[PET-OMAD-S+D3(BJ) (machine-learned potential)] gamma-H4NI: volume = 12.2 Å³/atom
[r2SCAN+rVV10] C18H18INOS (space group P-1): electrons per atom (filled shells, N 2p) = 2.7, band centre from the valence band top (filled shells, N 2p) = -6.28 eV, electrons per atom (filled shells, S 3p) = 3.7, band centre from the valence band top (filled shells, S 3p) = -4.40 eV, electrons per atom (filled shells, I 5p) = 5.7, band centre from the valence band top (filled shells, I 5p) = -0.14 eV
[PBEsol] La2TiTe (space group R-3m) (remark: not the ground state): density = 6.115 g/cm³, mean distance to the nearest neighbour = 3.193 Å, lattice constant a = 4.017 Å, lattice constant c = 26.43 Å, mean distance from the Ti site to its 6 nearest neighbours = 3.209 Å
[r²SCAN] hexagonal YPdAl, V_Pd^0 defect, 2d (1/3, 2/3, z) with z = 0.5, Pd-rich chemical potentials: unrelaxed formation energy = 2.39 eV
[r2SCAN with HSE06's shift] amorphous Nb2O5-La2O3-TiO2 (molar ratio 56.6:32.1:11.3) (remark: a learned potential made the glass): calculated Tauc gap = 4.327 eV, refractive index at 633 nm = 2.121
[r2SCAN+rVV10 with HSE06 band edges] InAl3Sb4 (space group P-43m), V_Al defect (remark: further charges may be stable): unpaired electrons (charge +1) = 0.00, unpaired electrons (charge -1) = 2, unpaired electrons (charge -2) = 1, unpaired electrons (charge -3) = 0.00
[PBEsol] CsRbPdGe2 (space group P-1), (001) facet: work function = 1.61 eV
[r2SCAN with spin–orbit coupling] AgMgF3 (space group R-3c), n-type conduction: Seebeck coefficient at 300 K (doping 1e+18 per cm³) = -402 μV/K, Seebeck coefficient at 300 K (doping 1e+19 per cm³) = -211 μV/K, Seebeck coefficient at 300 K (doping 1e+20 per cm³) = -67 μV/K
[perturbation theory (r2SCAN)] FeOCl-type zirconium nitride iodide, temperature: 300, bands: hse06, carriers: electrons, doping: 18: electronic permittivity, as AMSET was given it = 6.0
[MACE-MPA-0 (machine-learned potential)] Nb6RhNi (space group Pm-3): lowest optical phonon at the zone centre (negative if imaginary) = 95.81 cm⁻¹
[PBEsol+D3(BJ)] Mg5Sb (space group Cmmm), (100) surface, 6.6 Å film (remark: doubtful: it includes the strain energy of another functional's geometry): surface energy = 0.98 J/m2
[r²SCAN] CsCu3TiS4 (space group P2_1/m): hole mass (along b) = 0.80 m_e, hole mass (at 2° from a) = 1.0 m_e, hole mass (at 2° from the normal to the ab plane) = 25 m_e
[PBEsol] ZnTiF6 (zinc hexafluorotitanate) (space group Fm-3m), biaxial ε∥ = -3%, (001) plane: lowest optical phonon at the zone centre (negative if imaginary) = -110.4 cm⁻¹, mean electronic relative permittivity = 2.533, long-wavelength refractive index (mean over directions) = 1.592, birefringence (extraordinary less ordinary index) = 0.005
[r²SCAN] La5Co2Ga (space group I4/mcm): magnetic moment = 0.00 μB/atom
[r2SCAN+rVV10] P42/nmc ZrO2(101) on P-3m1 Tm2O2S(0001): work of separation = 2.77 J/m², shortest distance across = 2.12 Å, interface dipole = 1.02 eV
[HSE06] β-strontium orthosilicate, C_O defect, 4e site (0.35, 0.23, 0.82) (remark: further charges may be stable): zero phonon line (hole capture at charge -1) = 3.54 eV, relaxation energy (hole capture at charge -1) = 1.11 eV, mean phonon energy (hole capture at charge -1) = 65 meV, lower bound on the Huang Rhys factor (hole capture at charge -1) = 17.2, classical barrier to nonradiative capture (hole capture at charge -1) = 1.32 eV, emission peak if radiative (hole capture at charge -1) = 2.42 eV
[r²SCAN] La3Mg2Pd4 (space group C2/m): states at the Fermi level per eV per atom of its element (La 5d) = 1.07, states at the Fermi level per eV per atom of its element (La 4f) = 0.095, states at the Fermi level per eV per atom of its element (Pd 4d) = 0.12
[HISS] Zr4GeSi (space group P4/mcc): calculated band gap = 0.00 eV
[PBEsol] Mn5Pt (space group P-62m): lowest optical phonon at the zone centre (negative if imaginary) = 171.9 cm⁻¹
[r2SCAN+U] GaTiF6 (space group P-1): magnetisation = 0.12 T
[r²SCAN] BaPt2Sb2 (space group P4/nmm): states at the Fermi level = 0.55 per eV per atom
[r²SCAN] Cs4B9S9 (space group P-1), (1-10) surface, ending in S over Cs, from the bulk band edges: surface electron affinity = 1.61 eV
[r2SCAN with spin–orbit coupling] DyRh3C (space group Pm-3m) (remark: The undoped crystal's own electrons and holes change the coefficient by 10 μV/K or more up to 10²⁰ per cm³ at 300 K, up to 10²⁰ at 600 K and up to 10²¹ at 900 K, and the second set's often at heavier doping and lower temperature too. Those values, of which some even have their sign reversed, hang on the overlap, and on giving electrons and holes the same relaxation time. r2SCAN can close a real gap. In the DFT code and without spin-orbit coupling, HSE06 gives these bands no gap): undoped conductivity over relaxation time (300 K) = 85 ×10¹⁸ per Ω m s, undoped conductivity over relaxation time (600 K) = 87 ×10¹⁸ per Ω m s, undoped conductivity over relaxation time (900 K) = 92 ×10¹⁸ per Ω m s
[MACE-MPA-0 (machine-learned potential)] Mg2Hg3SSe4 (space group R3m): elastic constant C44 = 11.80 GPa, Poisson's ratio (Hill average) = 0.351, longitudinal speed of sound in a polycrystal = 3.232 km/s, transverse speed of sound in a polycrystal = 1.548 km/s, elastic Debye temperature = 169.3 K
[PBEsol] Pt2RhAl (space group P4/mmm): elastic Debye temperature = 378.2 K
[r²SCAN] BaNiRhAs2 (space group I-4m2): volume = 21.0 Å³/atom
[r²SCAN] Hf2NiRhCu2Al2 (space group P-4m2): reflectance (450 nm) = 42 %, reflectance (550 nm) = 38 %, reflectance (633 nm) = 45 %, reflectance (650 nm) = 48 %
[r²SCAN] SrOsO3 (space group C2/m): electron density of states mass = 3.4 m_e, effective density of conduction states at 300 K = 1.6e+20 per cm³, distance to the next conduction band of its spin = 0.09 eV, hole mass = 7.7 m_e, hole density of states mass = 8.8 m_e, effective density of valence states at 300 K = 6.6e+20 per cm³
[r²SCAN] AcRh(BO3)2 (space group R-3): electron density of states mass = 4.5 m_e, effective density of conduction states at 300 K = 2.4e+20 per cm³, distance to the next conduction band = 0.49 eV, hole mass = 2.8 m_e, hole density of states mass = 6.6 m_e, effective density of valence states at 300 K = 4.3e+20 per cm³
[r²SCAN] Y6SnP2Se3 (space group C2/m): volume = 24.8 Å³/atom
[r²SCAN] Ca3Ti2O7 (space group Imm2) (remark: has imaginary modes): most imaginary phonon frequency = -151 cm-1, highest phonon frequency = 879 cm-1, highest longitudinal phonon frequency at gamma = 825 cm-1
[r²SCAN] ThAsS (space group P4/nmm): reflectance (450 nm) = 30 %, reflectance (550 nm) = 30 %, reflectance (633 nm) = 42 %, reflectance (650 nm) = 45 %